Calculated properties

| Compound | Space group | Case | Method | Remark | Result |
|---|---|---|---|---|---|
| Pnma Sb2Se3(100) on Pbam PbZrO3(100) | - | - | r2SCAN+rVV10 | - | W$_{sep}$ 0.620 J/m²; shortest film–substrate distance 1.97 Å; dipole potential step across the interface 0.628 eV |
| ilmenite-type SnZnO$_{3}$ | R$\bar{3}$ | Al substitutional on Sn | r2SCAN with HSE06 band edges | further charges may be stable | zero-phonon line for electron capture in charge state 0 2.14 eV; E$_{rel}$ (e⁻ capture at q = 0) 1.17 eV; average phonon energy for electron capture in charge state 0 53 meV; lower bound on the Huang–Rhys factor S for electron capture in charge state 0 21.8; classical NMP barrier (e⁻ capture, initial charge state 0) 0.20 eV; vertical emission energy for radiative electron capture by the 0 state 0.97 eV |